{"formula": "cubic Hf4 P1", "sg": "Pm-3m, No. 221", "xc": "MS-PBEl", "unit cell volume (Z = 1) [Å³]": 111.8, "volume per atom [Å³]": 22.35}
{"formula": "orthorhombic Co1 Ge1 Ni1 Si1", "sg": "Pmc2_1, No. 26", "xc": "GGA-PBE", "unit cell volume [Å³]": 102.1, "number of atoms in the cell": 8}
{"formula": "tetragonal indium monoxide", "sg": "I4/mmm, No. 139", "xc": "PET-OMat-S (machine-learned potential)", "unit cell volume [Å³]": 151.8, "number of formula units Z": 4}
{"formula": "3R-tungsten disulfide", "xc": "rev-vdW-DF2", "cell volume V (hexagonal axes) [Å³]": 162.5, "number of formula units Z": 3}
{"formula": "trigonal Ru1 Ti2", "sg": "P-3m1, No. 164", "xc": "GGA-PBEsol", "volume of the conventional unit cell [Å³]": 88.42, "number of atoms in the cell": 6}
{"formula": "tetragonal Co1 O2 Sr1", "sg": "I-42d, No. 122", "xc": "r²SCAN+U+rVV10", "unit cell volume (Z = 4) [Å³]": 221.9}
{"formula": "Heusler TiRu2Sn", "sg": "Fm-3m", "xc": "HSE", "unit cell volume (16 atoms) [Å³]": 241.1}
{"formula": "ScCuSnS3", "sg": "Cmc21", "xc": "HSE", "cell volume V [Å³]": 491.9, "number of atoms in the cell": 24, "volume per atom [Å³]": 20.50}
{"formula": "trigonal Cd1 Mg3 S4", "sg": "P3m1, No. 156", "xc": "GGA-PBE", "unit-cell volume (8 atoms) [Å³]": 190.5}
{"formula": "rhombohedral Hg2 I6 Pb1", "sg": "R3m, No. 160", "xc": "MACE-MPA-0+D3(BJ) (machine-learned potential)", "unit cell volume (hexagonal axes, Z = 3) [Å³]": 1004, "volume per atom [Å³]": 37.19}
{"formula": "orthorhombic Cu1 Si4 Ti2", "sg": "Cmcm, No. 63", "xc": "r²SCAN", "unit cell volume (Z = 4) [Å³]": 387.8}
{"formula": "hexagonal Bi2 Hf6 Sn1", "sg": "P-62m, No. 189", "xc": "r²SCAN", "cell volume V [Å³]": 205.1, "number of atoms in the cell": 9}
{"formula": "triclinic Co1 Ir1 O8 Sb2", "sg": "P-1, No. 2", "xc": "PET-OMat-S (machine-learned potential)", "conventional cell volume [Å³]": 141.3, "number of atoms in the cell": 12}
{"formula": "LaPd5", "sg": "P6/mmm", "xc": "PET-OMat-S (machine-learned potential)", "conventional cell volume [Å³]": 112.9, "number of formula units Z": 1}
{"formula": "tetragonal Cd4 Mg1 Te5", "sg": "I-4m2, No. 119", "xc": "r²SCAN", "unit cell volume [Å³]": 699.0, "number of atoms in the cell": 20}
{"formula": "tetragonal In2 N1 Sb1", "sg": "P-4m2, No. 115", "xc": "PBE+D3(BJ)", "unit cell volume (Z = 1) [Å³]": 97.03}
{"formula": "CdHgSTe", "sg": "P4/mmm", "xc": "r²SCAN", "cell volume V (4 atoms) [Å³]": 98.54}
{"formula": "tetragonal Li2 Ra1 Se4 Si1", "sg": "I-42m, No. 121", "xc": "GGA-PBEsol", "volume of the unit cell [Å³]": 406.3, "number of formula units Z": 2}
{"formula": "monoclinic Al1 Pd6 Pt3", "sg": "P2_1/m, No. 11", "xc": "r²SCAN", "unit cell volume (Z = 2) [Å³]": 296.4, "volume per atom [Å³]": 14.82}
{"formula": "W5Nb3", "sg": "R32", "xc": "GGA-PBEsol", "unit cell volume (hexagonal axes) [Å³]": 398.2, "number of atoms in the cell": 24, "volume per atom [Å³]": 16.59}
{"formula": "rock salt cesium chloride", "sg": "Fm-3m, No. 225", "xc": "r²SCAN", "volume of the unit cell [Å³]": 341.5, "number of atoms in the cell": 8}
{"formula": "orthorhombic Al1 Co8 Ga1 Y2", "sg": "Cmmm, No. 65", "xc": "GGA-PBEsol", "cell volume V [Å³]": 328.4, "number of formula units Z": 2}
{"formula": "zinc-blende CdS", "sg": "F-43m", "xc": "r²SCAN+rVV10", "unit cell volume (Z = 4) [Å³]": 200.1}
{"formula": "rhombohedral Cs2 Ni1 O12 W3", "sg": "R32, No. 155", "xc": "r²SCAN+U", "cell volume (hexagonal axes) [Å³]": 778.1, "number of formula units Z": 3}
{"formula": "TiV2WN4", "sg": "P3m1", "xc": "rev-vdW-DF2", "unit cell volume (8 atoms) [Å³]": 74.08}
{"formula": "orthorhombic Co1 Mn2 Ni1", "sg": "Cmmm, No. 65", "xc": "PET-OMat-S (machine-learned potential)", "cell volume V (8 atoms) [Å³]": 84.82, "volume per atom [Å³]": 10.60}
{"formula": "tetragonal Lu5 Ni2 Ru4 Y1", "sg": "I4/mmm, No. 139", "xc": "PET-OMat-S (machine-learned potential)", "unit cell volume [Å³]": 443.2, "number of formula units Z": 2, "volume per atom [Å³]": 18.47}
{"formula": "cubic calcium hexafluorozirconate", "sg": "Fm-3m, No. 225", "xc": "r²SCAN", "unit cell volume (Z = 4) [Å³]": 621.4}
{"formula": "trigonal Pb3 S9 Sr1 Ta2", "sg": "P-3m1, No. 164", "xc": "HSE", "unit-cell volume (Z = 1) [Å³]": 411.0}
{"formula": "monoclinic As2 Ge1 S5", "sg": "P2_1/c, No. 14", "xc": "r²SCAN+rVV10", "cell volume [Å³]": 1567, "number of formula units Z": 8}
{"formula": "trigonal Bi2 Ga1 In1 O6", "sg": "P-3m1, No. 164", "xc": "LDA", "unit-cell volume (10 atoms) [Å³]": 146.0}
{"formula": "trigonal Nb2 Os1", "sg": "P-3m1, No. 164", "xc": "HSE", "cell volume V (6 atoms) [Å³]": 97.59}